First-principles data

compound	space group	functional	result
ordered In₀.₇₅Ga₀.₂₅Sb	Pmm2	PET-MAD-S 1.6 (machine-learned potential)	unit cell volume 267.2 Å³; number of atoms in the cell 8
Ti₃Ac₂O₉	P4/mmm	r2SCAN meta-GGA	unit cell volume 183.4 Å³; number of atoms in the cell 14
HgKSbS₃	C2/c	r2SCAN meta-GGA	unit cell volume (48 atoms) 1328 Å³
Cs2I4O11	P21/c	r2SCAN meta-GGA	unit cell volume (Z = 4) 1322 Å³
Sr₂K₃Cl₇	I4/mmm	r²SCAN+rVV10	unit cell volume (Z = 2) 833.3 Å³; volume per atom 34.72 Å³
SiSe₂	I-42d	PET-OMAD-S (machine-learned potential)	unit cell volume 304.5 Å³; number of atoms in the cell 12
CdSn₂Pb₂Te₅	P3m1	r2SCAN meta-GGA	unit cell volume 346.8 Å³; number of atoms in the cell 10
CoAg3Au3In5	P3m1	DFT (PBEsol)	unit cell volume 250.9 Å³; number of formula units Z 1; volume per atom 20.91 Å³
FeSb₂	Pnnm	revTPSS	unit cell volume (6 atoms) 115.1 Å³
InP	P42/mnm	Vashishta (force field)	unit cell volume (8 atoms) 220.4 Å³
LaBiCu2O2Te2	P4mm	DFT (PBEsol)	unit cell volume 154.8 Å³; number of formula units Z 1
Ir₃Ti₈B₆	Cmmm	r2SCAN meta-GGA	unit cell volume (Z = 2) 397.1 Å³; volume per atom 11.68 Å³
Al₃Pt	Pnma	DFT (PBEsol)	unit cell volume (Z = 4) 259.5 Å³
W₂AlLiO₈	P2	DFT (PBE)	unit cell volume (Z = 1) 127.1 Å³
VZnCuO₄	R-3	r²SCAN+U	unit cell volume (hexagonal axes) 1688 Å³; number of atoms in the cell 126
Ba₆Cm₂Mo₃O₁₈	R-3	r²SCAN+U	unit cell volume (hexagonal axes, 87 atoms) 1322 Å³; volume per atom 15.19 Å³
YKTe₂	R-3m	r²SCAN+rVV10	unit cell volume (hexagonal axes, Z = 3) 420.6 Å³
Cu₃BS₄	I-42m	MACE-MPA-0 (machine-learned potential)	unit cell volume (16 atoms) 256.8 Å³
PdAs₂O₆	P-31m	r2SCAN meta-GGA	unit cell volume 95.13 Å³; number of formula units Z 1
MnNpO₆H₂	P-1	r²SCAN+U	unit cell volume (Z = 1) 108.4 Å³
AlGa₂AsSe₃	Cm	r²SCAN+rVV10	unit cell volume (14 atoms) 332.9 Å³
AuBa₂O₂Br	R-3m	DFT (PBEsol)	unit cell volume (hexagonal axes, 18 atoms) 479.6 Å³
VLi₆O₅Cl	F-43m	r2SCAN meta-GGA	unit cell volume 590.7 Å³; number of atoms in the cell 52
TiNa₄O₄	P-1	DFT (PBE)	unit cell volume (18 atoms) 261.0 Å³
CaCdO2	R-3m	LAK	unit cell volume (hexagonal axes, Z = 3) 166.6 Å³
SnZn₂Se₂S₂	P2	r2SCAN meta-GGA	unit cell volume 167.2 Å³; number of atoms in the cell 7
Cu₄As	I4/m	PET-MAD-S 1.6 (machine-learned potential)	unit cell volume 124.7 Å³; number of formula units Z 2; volume per atom 12.47 Å³
Sm2Mn3Sb4S12	C2/m	optB86b-vdW	unit cell volume 898.4 Å³; number of atoms in the cell 42
Sr₂TeBr₂	R-3m	r²SCAN+D3(BJ)	unit cell volume (hexagonal axes, Z = 3) 554.5 Å³
Zr11C10O2	P-3m1	DFT (PBEsol)	unit cell volume (23 atoms) 288.7 Å³; volume per atom 12.55 Å³
ordered Ga₀.₂₅Al₀.₇₅N	Cm	DFT-LDA	unit cell volume (16 atoms) 166.8 Å³
CaSn2Se3	P-3m1	HSE06 hybrid DFT	unit cell volume 163.9 Å³; number of atoms in the cell 6